PET-MAD-S 1.6 (machine-learned potential) run on HfZrTi2N4 (Pmmm, #47) finished: unit cell volume = 86.88 Å³, number of atoms in the cell = 8